First-principles data

At the r2SCAN+U level, orthorhombic LuCrO3 (at 600 kelvin) shows a median MFP of heat-carrying phonons of 33 nm, a median speed of heat-carrying phonons of 3.0 km/s and a median τ of heat-carrying phonons of 8.9 ps.

At the r2SCAN+rVV10 level, Rb2MnS2 [Ibam, no. 72] (at 300 kelvin) shows a median MFP of heat-carrying phonons of 17 nm, a median speed of heat-carrying phonons of 1.8 km/s and a median τ of heat-carrying phonons of 7.7 ps.

At the r2SCAN+rVV10 level, ilmenite-type TlSbO3 [R-3, no. 148] (at 600 kelvin) shows a median MFP of heat-carrying phonons of 3.5 nm, a median speed of heat-carrying phonons of 2.2 km/s and a median τ of heat-carrying phonons of 1.4 ps.

According to r2SCAN, wurtzite BP (at 600 kelvin) has a median MFP of heat-carrying phonons of 210 nm, a median speed of heat-carrying phonons of 6.6 km/s and a median τ of heat-carrying phonons of 35 ps.

At the r2SCAN level, SnP2O7 [P-1, no. 2] (at 300 kelvin) shows a median MFP of heat-carrying phonons of 15 nm, a median speed of heat-carrying phonons of 3.1 km/s and a median τ of heat-carrying phonons of 4.8 ps.

According to r2SCAN, BaTiTeO6 [P312] (at 600 K) has a median MFP of heat-carrying phonons of 10 nm, a median speed of heat-carrying phonons of 2.8 km/s and a median τ of heat-carrying phonons of 4.2 ps.

At the r2SCAN level, K5Li2EuF10 [Pnma, no. 62] (at 300 kelvin) shows a median MFP of heat-carrying phonons of 7.1 nm, a median speed of heat-carrying phonons of 2.2 km/s and a median τ of heat-carrying phonons of 3.2 ps.

At the r2SCAN+rVV10 level, CsP7 [Pbcm, no. 57] (at 600 kelvin) shows a median MFP of heat-carrying phonons of 2.6 nm, a median speed of heat-carrying phonons of 1.4 km/s and a median τ of heat-carrying phonons of 1.9 ps.

At the r2SCAN level, Nb2FePtSn2 [I-42d, no. 122] (at 600 kelvin) shows a median MFP of heat-carrying phonons of 37 nm, a median speed of heat-carrying phonons of 2.5 km/s and a median τ of heat-carrying phonons of 11 ps.

According to r2SCAN, Cd4Al6O12Te [I-43m] (at 600 K) has a median MFP of heat-carrying phonons of 65 nm, a median speed of heat-carrying phonons of 2.3 km/s and a median τ of heat-carrying phonons of 20 ps.

At the r2SCAN+rVV10 level, Na2ZnBr4 [Pnma, no. 62] (at 300 kelvin) shows a median MFP of heat-carrying phonons of 14 nm, a median speed of heat-carrying phonons of 1.3 km/s and a median τ of heat-carrying phonons of 10 ps.

At the r2SCAN level, HP2-SiS2 (at 600 kelvin) shows a median MFP of heat-carrying phonons of 18 nm, a median speed of heat-carrying phonons of 2.3 km/s and a median τ of heat-carrying phonons of 7.3 ps.

At the r2SCAN+rVV10 level, PdPS [Pbcn, no. 60] (at 300 kelvin) shows a median MFP of heat-carrying phonons of 180 nm, a median speed of heat-carrying phonons of 3.3 km/s and a median τ of heat-carrying phonons of 46 ps.

At the r2SCAN+U level, Zn2MnO4 [P4_322, no. 95] (at 300 kelvin) shows a median MFP of heat-carrying phonons of 170 nm, a median speed of heat-carrying phonons of 3.6 km/s and a median τ of heat-carrying phonons of 41 ps.

According to r2SCAN, Er3CuGeS7 [P63] (at 600 K) has a median MFP of heat-carrying phonons of 17 nm, a median speed of heat-carrying phonons of 2.2 km/s and a median τ of heat-carrying phonons of 6.3 ps.

According to r2SCAN, Sr2RuNbO6 [I4/m, no. 87] (at 300 kelvin) has a median MFP of heat-carrying phonons of 4.8 nm, a median speed of heat-carrying phonons of 3.1 km/s and a median τ of heat-carrying phonons of 1.9 ps.